First-principles data

compound, symmetry, system, method, remark, result
MnV3O9, C2/c, -, HSE06, -, largest absolute integrated magnetization in any Mn atomic sphere 3.29 μB
V3Ru3Si2, R3m, 99Ru Mössbauer spectrum, r2SCAN, -, average Mössbauer isomer shift (IS) referenced to ruthenium metal -0.27 mm/s
In4Sn, C2/m, -0.75% biaxial strain in the (001) plane, AM05, -, "near-Fermi-level density of states (DOS, window half-width ≈ 0.2 eV) 0.429 states/eV per atom; E_strained − E_unstrained 0.911 meV atom⁻¹; ⟨σ∥⟩ (tension positive) -0.791 GPa"
MnPd3Zn12, P4/mmm, (113) surface, r2SCAN, -, E_surf 1.11 J m⁻²
erbium pyrosilicate (Er2Si2O7), C2/m, "(111)-oriented surface, O termination above ErO, from the bulk band edges", HSE06, 4f levels left out, surface electron affinity (EA) 0.91 eV
(100) CaCuAl surface, Pnma, 14.0 Å slab, WC, -, "near-Fermi-level density of states (DOS, window half-width ≈ 0.2 eV) 0.451 states/eV per atom"
CuNb2Sb3, P-4m2, "ε_[001] = +1.5%, uniaxial", r2SCAN+SOC, -, "near-Fermi-level density of states (DOS, window half-width ≈ 0.2 eV) 0.568 states/eV per atom; E_strained − E_unstrained 2.607 meV atom⁻¹; stress along the uniaxial loading direction (positive for tension) 2.708 GPa"
Ca4Bi2Te, I-42d, holes, HSE06 + SOC, -, peak relaxation-time-normalized power factor at 300 K 2.9 ×10¹⁰ W/(m K² s); peak relaxation-time-normalized power factor at 600 K 9.1 ×10¹⁰ W/(m K² s); peak relaxation-time-normalized power factor at 900 K 16 ×10¹⁰ W/(m K² s)
(001) α-dimagnesium tricarbide surface, -, "Mg2C3 termination above Mg2C3, from the bulk band edges", r2SCAN, -, surface electron affinity (EA) 2.29 eV
K2GaAlO4, P2/m, -, PBEsol, doubtful, direction-averaged hole mass mh (harmonic mean) 1.395 m_0
Cu alloyed with Pd (T = 900 K), -, -, r2SCAN, -, GB segregation free energy -0.185 eV; E_seg at the most stable site -0.374 eV; volume misfit of the solute atom 4.03 Å^3
C11H19ClN2Pd, P-1, -, r2SCAN+rVV10, -, average electron effective mass 4.50 m_0
Cs2TaOCl5, I4mm, -, WC, -, theoretical bandgap 2.74 eV
SrZrTeO6, P312, under 3 GPa, HSE06+BSE, -, ground-state direct-exciton binding energy 0.708 eV; reflectance R at λ = 589 nm 10.97 %; real part of the complex refractive index at 589 nm 1.991
MnTi2O5, Cmcm, -, r2SCAN+U, -, vibrational Helmholtz energy A_vib at 50 K 69 meV atom⁻¹; vibrational Helmholtz energy A_vib at 100 K 68 meV atom⁻¹; vibrational Helmholtz energy A_vib at 200 K 60 meV atom⁻¹; vibrational Helmholtz energy A_vib at 298 K 45 meV atom⁻¹; vibrational Helmholtz energy A_vib at 600 K -36 meV atom⁻¹; vibrational Helmholtz energy A_vib at 1000 K -199 meV atom⁻¹
Rb3BiCl6, P21/c, -, r2SCAN+rVV10 shifted to the HSE06 gap, -, principal index of refraction at λ = 589 nm with vibration direction 3° from c 1.77; 589 nm index of refraction with vibration direction approximately normal to (100) 1.78; nb(589 nm) 1.78
K3VO3S, P21/m, "F on O's site, site 2e at 0.69 0.25 0.52", r2SCAN with HSE06 band edges, -, "zero-phonon line for hole capture in charge state 0 2.24 eV; lattice reorganization energy λ (h⁺ capture, initial q = 0) 0.96 eV; average phonon energy for hole capture in charge state 0 56 meV; Huang–Rhys factor S (lower bound, hole capture, q = 0) 17.3; emission peak energy for radiative hole capture in charge state 0 1.27 eV"
LiLa2AuO2S2, P-4m2, -, PBEsol, -, ρ_calc 6.910 g cm⁻³; average nearest-neighbour interatomic distance 2.442 Å; lattice constant a 4.012 Å; unit-cell parameter c 8.625 Å; average bond length from S to its 4 closest atoms 2.531 Å
Rb3BaMg2F9, P-3m1, -, r2SCAN, -, electric field gradient Vzz at Ba -20.8 ×10²¹ V/m²; barium electric field gradient (EFG) asymmetry parameter 0.00; magnitude of CQ(Ba) 119 MHz; frequency of the uppermost Ba NQR line 59.3 MHz; electric field gradient Vzz at Mg 0.169 ×10²¹ V/m²; magnesium electric field gradient (EFG) asymmetry parameter 0.00
Mo4SSe3Te4, Cm, at 8 GPa, r2SCAN+rVV10, -, longest S–neighbour distance in the first coordination sphere 2.409 Å; volumetric change -11.87 %
Ta2RuPt, I4/mmm, -, r2SCAN, -, "absorption cross section per particle volume (C_abs/V) for a small sphere immersed in water, 400 to 700 nm 9.9 μm²/μm³; absorption cross section per particle volume (C_abs/V) for a small sphere immersed in water, 700 to 1350 nm 6.2 μm²/μm³"
Hf3FeRh2, P4/mmm, "+2.4% biaxial strain in (001), no Poisson relaxation", PBEsol+DMFT, -, largest persistent d-electron local moment in the paramagnet 0.840 μB; maximum equal-time d-shell moment 1.852 μB; mass enhancement factor 1.654
Ir6Sn5B2, P-62m, -, r2SCAN, -, heat of formation -0.30 eV/atom
B2 HfCo, -, -, PBEsol+DMFT at 600 K with a fixed double counting, -, relative DMFT spectral weight of the magnetic ions at the poorer gap edge (taken as 0 for no gap or a gap set by a wide band) 0.00 %; average long-lived magnetic moment of the Co atoms from DMFT 0.49 μB
LaRuGe, P4/nmm, -, r2SCAN, -, "absorption cross section per particle volume (C_abs/V) for a small sphere immersed in water, 400 to 700 nm 14 μm²/μm³; absorption cross section per particle volume (C_abs/V) for a small sphere immersed in water, 700 to 1350 nm 5.9 μm²/μm³"
Rb2CaP2O6, R-3m, for T = 300 K, r2SCAN, -, third- to second-order force ratio F3/F2 in percent at classical thermal displacements 15; percent 4-phonon contribution to τ⁻¹ of heat-carrying phonons 24; off-diagonal contribution to lattice thermal conductivity in percent 10
CrAl5, P6322, -, r2SCAN, -, volume 14.9 Å3/atom
Mg2Rh5GeSi2, P4/mbm, -, r2SCAN, -, theoretical bandgap 0.00 eV
Ba2CuPO, P21/m, -, r2SCAN, -, "me* (DOS) 2.6 m_0; NC (300 K) 1e+20 cm⁻³; energy separation between the two lowest conduction bands 0.00 eV; hole effective mass mh* 0.54 m_0; m*_DOS,h 1.6 m_0; NV (300 K) 4.9e+19 cm⁻³"
Sr6Zn5Al, Cmmm, "Ba at the Sr position (Ba_Sr) (8-fold site), 8.33% Ba-doped", r2SCAN, -, "near-Fermi-level density of states (DOS, window half-width ≈ 0.4 eV) 0.672 states/eV per atom"
YCrTiO5, Pbam, -, r2SCAN+U, -, vibrational Helmholtz energy A_vib at 50 K 72 meV atom⁻¹; vibrational Helmholtz energy A_vib at 100 K 71 meV atom⁻¹; vibrational Helmholtz energy A_vib at 200 K 64 meV atom⁻¹; vibrational Helmholtz energy A_vib at 298 K 51 meV atom⁻¹; vibrational Helmholtz energy A_vib at 600 K -27 meV atom⁻¹; vibrational Helmholtz energy A_vib at 1000 K -184 meV atom⁻¹
RuB2(110) on a MgMoO4(110) substrate, -, -, r2SCAN+rVV10, -, shortest interatomic distance across the interface 1.46 Å; interface dipole potential 1.14 eV